DFT results

r2SCAN+U predicts that CoV2O6·4H2O (C2/c) has a mean atoms-in-molecules (AIM) basin volume for Co of 9.1 Å3, a mean atoms-in-molecules (AIM) basin volume for V of 7.2 Å3, a mean atoms-in-molecules (AIM) basin volume for O of 16.5 Å3 and a mean atoms-in-molecules (AIM) basin volume for H of 2.0 Å3.

r2SCAN+rVV10 gives C26H24Cl2N8NiO10S2 (P-1) a mean atoms-in-molecules (AIM) basin volume for Ni of 9.0 Å3, a mean atoms-in-molecules (AIM) basin volume for C of 9.9 Å3, a mean atoms-in-molecules (AIM) basin volume for O of 16.3 Å3, a mean atoms-in-molecules (AIM) basin volume for N of 13.6 Å3, a mean atoms-in-molecules (AIM) basin volume for H of 5.9 Å3 and a mean atoms-in-molecules (AIM) basin volume for S of 25.1 Å3.

r2SCAN+rVV10 predicts that monoclinic C₁₈H₁₄N₄OS (P2₁) has a mean atoms-in-molecules (AIM) basin volume for C of 10.0 Å3, a mean atoms-in-molecules (AIM) basin volume for H of 6.2 Å3, a mean atoms-in-molecules (AIM) basin volume for O of 18.3 Å3, a mean atoms-in-molecules (AIM) basin volume for N of 13.4 Å3 and a mean atoms-in-molecules (AIM) basin volume for S of 24.0 Å3.

r2SCAN meta-GGA gives tetragonal MgPd₄Sn₃ (I4/mmm) a mean atoms-in-molecules (AIM) basin volume for Mg of 5.6 Å3, a mean atoms-in-molecules (AIM) basin volume for Pd of 19.8 Å3 and a mean atoms-in-molecules (AIM) basin volume for Sn of 18.7 Å3.

r2SCAN meta-GGA predicts that tetragonal Y₂FeAuC (P4/mmm) has a mean atoms-in-molecules (AIM) basin volume for Y of 15.0 Å3, a mean atoms-in-molecules (AIM) basin volume for Fe of 16.5 Å3, a mean atoms-in-molecules (AIM) basin volume for Au of 31.8 Å3 and a mean atoms-in-molecules (AIM) basin volume for C of 14.5 Å3.

r2SCAN+rVV10 gives monoclinic C₈H₁₂CdN₆S₄ (P2₁/c) a mean atoms-in-molecules (AIM) basin volume for Cd of 16.2 Å3, a mean atoms-in-molecules (AIM) basin volume for C of 9.4 Å3, a mean atoms-in-molecules (AIM) basin volume for N of 16.8 Å3, a mean atoms-in-molecules (AIM) basin volume for H of 4.6 Å3 and a mean atoms-in-molecules (AIM) basin volume for S of 28.8 Å3.

r2SCAN+U predicts that Cu2ZnIrO6 (P1) has a mean atoms-in-molecules (AIM) basin volume for Cu of 9.1 Å3, a mean atoms-in-molecules (AIM) basin volume for Zn of 9.8 Å3, a mean atoms-in-molecules (AIM) basin volume for Ir of 10.7 Å3 and a mean atoms-in-molecules (AIM) basin volume for O of 11.4 Å3.

r2SCAN meta-GGA gives orthorhombic iron diselenide a mean atoms-in-molecules (AIM) basin volume for Fe of 10.3 Å3 and a mean atoms-in-molecules (AIM) basin volume for Se of 19.5 Å3.

r2SCAN meta-GGA gives triclinic Yb₂SiO₄(CO₃) (P1̄) a mean atoms-in-molecules (AIM) basin volume for Yb of 12.0 Å3, a mean atoms-in-molecules (AIM) basin volume for Si of 2.8 Å3, a mean atoms-in-molecules (AIM) basin volume for C of 2.7 Å3 and a mean atoms-in-molecules (AIM) basin volume for O of 13.2 Å3.

r2SCAN meta-GGA gives CrP4 (C2/c) a mean atoms-in-molecules (AIM) basin volume for Cr of 10.0 Å3 and a mean atoms-in-molecules (AIM) basin volume for P of 17.1 Å3.

r2SCAN meta-GGA gives orthorhombic Ba₄Pd₃Ga (Pmm2) a mean atoms-in-molecules (AIM) basin volume for Ba of 31.3 Å3, a mean atoms-in-molecules (AIM) basin volume for Pd of 33.7 Å3 and a mean atoms-in-molecules (AIM) basin volume for Ga of 32.1 Å3.

r2SCAN+rVV10 gives orthorhombic CsGdMnS₃ (Cmcm) a mean atoms-in-molecules (AIM) basin volume for Cs of 37.2 Å3, a mean atoms-in-molecules (AIM) basin volume for Gd of 16.5 Å3, a mean atoms-in-molecules (AIM) basin volume for Mn of 13.2 Å3 and a mean atoms-in-molecules (AIM) basin volume for S of 33.0 Å3.

r2SCAN meta-GGA gives hollandite KIr₄O₈ (C2/m) a mean atoms-in-molecules (AIM) basin volume for K of 20.2 Å3, a mean atoms-in-molecules (AIM) basin volume for Ir of 13.1 Å3 and a mean atoms-in-molecules (AIM) basin volume for O of 11.2 Å3.

r2SCAN meta-GGA gives triclinic PbBi₆O₄(PO₄)₄ (P1̄) a mean atoms-in-molecules (AIM) basin volume for Pb of 19.8 Å3, a mean atoms-in-molecules (AIM) basin volume for Bi of 18.2 Å3, a mean atoms-in-molecules (AIM) basin volume for P of 2.8 Å3 and a mean atoms-in-molecules (AIM) basin volume for O of 14.4 Å3.

r2SCAN+rVV10 gives triclinic K₂LiNbS₄ (P1̄) a mean atoms-in-molecules (AIM) basin volume for K of 22.0 Å3, a mean atoms-in-molecules (AIM) basin volume for Li of 3.7 Å3, a mean atoms-in-molecules (AIM) basin volume for Nb of 14.3 Å3 and a mean atoms-in-molecules (AIM) basin volume for S of 36.6 Å3.

r2SCAN+rVV10 gives monoclinic Ba₅CaTe₆ (C2/m) a mean atoms-in-molecules (AIM) basin volume for Ba of 29.4 Å3, a mean atoms-in-molecules (AIM) basin volume for Ca of 16.2 Å3 and a mean atoms-in-molecules (AIM) basin volume for Te of 55.3 Å3.

r2SCAN meta-GGA gives tetragonal SrAu₂Sn₂ (I4/mmm) a mean atoms-in-molecules (AIM) basin volume for Sr of 20.5 Å3, a mean atoms-in-molecules (AIM) basin volume for Au of 28.7 Å3 and a mean atoms-in-molecules (AIM) basin volume for Sn of 24.4 Å3.

r2SCAN meta-GGA predicts that orthorhombic La₂CuAg₃ (Fmmm) has a mean atoms-in-molecules (AIM) basin volume for La of 23.5 Å3, a mean atoms-in-molecules (AIM) basin volume for Cu of 20.5 Å3 and a mean atoms-in-molecules (AIM) basin volume for Ag of 25.2 Å3.

r2SCAN meta-GGA predicts that cubic Sr₂AmVO₆ (Fm3̄m) has a mean atoms-in-molecules (AIM) basin volume for Sr of 17.3 Å3, a mean atoms-in-molecules (AIM) basin volume for Am of 15.2 Å3, a mean atoms-in-molecules (AIM) basin volume for V of 6.3 Å3 and a mean atoms-in-molecules (AIM) basin volume for O of 13.6 Å3.

r2SCAN+rVV10 predicts that tetragonal La₂InSb₄ (P4̄m2) has a mean atoms-in-molecules (AIM) basin volume for La of 23.8 Å3, a mean atoms-in-molecules (AIM) basin volume for In of 26.2 Å3 and a mean atoms-in-molecules (AIM) basin volume for Sb of 35.3 Å3.

r2SCAN meta-GGA gives rhombohedral Mo₃S₃Br (R3̄) a mean atoms-in-molecules (AIM) basin volume for Mo of 13.3 Å3, a mean atoms-in-molecules (AIM) basin volume for S of 23.3 Å3 and a mean atoms-in-molecules (AIM) basin volume for Br of 29.3 Å3.

r2SCAN meta-GGA gives monoclinic Ta₅Al₃ (C2/m) a mean atoms-in-molecules (AIM) basin volume for Ta of 18.8 Å3.

r2SCAN meta-GGA predicts that tetragonal Co₅Pt (P4/mmm) has a mean atoms-in-molecules (AIM) basin volume for Co of 10.8 Å3 and a mean atoms-in-molecules (AIM) basin volume for Pt of 16.1 Å3.

r2SCAN meta-GGA predicts that CaAc2ZrO6 (P21/c) has a mean atoms-in-molecules (AIM) basin volume for Ca of 11.1 Å3, a mean atoms-in-molecules (AIM) basin volume for Ac of 21.7 Å3, a mean atoms-in-molecules (AIM) basin volume for Zr of 9.9 Å3 and a mean atoms-in-molecules (AIM) basin volume for O of 14.8 Å3.

r2SCAN meta-GGA gives YNiRh2 (R-3m) a mean atoms-in-molecules (AIM) basin volume for Y of 14.5 Å3, a mean atoms-in-molecules (AIM) basin volume for Ni of 13.2 Å3 and a mean atoms-in-molecules (AIM) basin volume for Rh of 18.4 Å3.

r2SCAN meta-GGA predicts that Mg3Cu2Ga9 (Immm) has a mean atoms-in-molecules (AIM) basin volume for Mg of 6.8 Å3, a mean atoms-in-molecules (AIM) basin volume for Cu of 15.7 Å3 and a mean atoms-in-molecules (AIM) basin volume for Ga of 20.4 Å3.

r2SCAN meta-GGA predicts that monoclinic AgScSeS (Cm) has a mean atoms-in-molecules (AIM) basin volume for Ag of 19.5 Å3, a mean atoms-in-molecules (AIM) basin volume for Sc of 10.4 Å3, a mean atoms-in-molecules (AIM) basin volume for Se of 27.7 Å3 and a mean atoms-in-molecules (AIM) basin volume for S of 25.6 Å3.

r2SCAN meta-GGA gives monoclinic Ca₂YMgS₄ (P2/m) a mean atoms-in-molecules (AIM) basin volume for Ca of 13.1 Å3, a mean atoms-in-molecules (AIM) basin volume for Y of 14.9 Å3, a mean atoms-in-molecules (AIM) basin volume for Mg of 6.0 Å3 and a mean atoms-in-molecules (AIM) basin volume for S of 30.5 Å3.

r2SCAN+rVV10 predicts that monoclinic RbK₂AcCl₆ (P2₁/c) has a mean atoms-in-molecules (AIM) basin volume for Rb of 28.0 Å3, a mean atoms-in-molecules (AIM) basin volume for K of 22.2 Å3, a mean atoms-in-molecules (AIM) basin volume for Ac of 24.4 Å3 and a mean atoms-in-molecules (AIM) basin volume for Cl of 38.4 Å3.

r2SCAN meta-GGA predicts that rhombohedral YMgZn₁₇ (R3m) has a mean atoms-in-molecules (AIM) basin volume for Y of 16.2 Å3, a mean atoms-in-molecules (AIM) basin volume for Mg of 7.3 Å3 and a mean atoms-in-molecules (AIM) basin volume for Zn of 15.8 Å3.

r2SCAN meta-GGA predicts that monoclinic B₂TeO₆ (P2₁/c) has a mean atoms-in-molecules (AIM) basin volume for B of 1.7 Å3, a mean atoms-in-molecules (AIM) basin volume for Te of 8.5 Å3 and a mean atoms-in-molecules (AIM) basin volume for O of 16.9 Å3.

r2SCAN meta-GGA predicts that hexagonal CePdSb (P6₃/mmc) has a mean atoms-in-molecules (AIM) basin volume for Ce of 21.8 Å3, a mean atoms-in-molecules (AIM) basin volume for Pd of 23.4 Å3 and a mean atoms-in-molecules (AIM) basin volume for Sb of 29.4 Å3.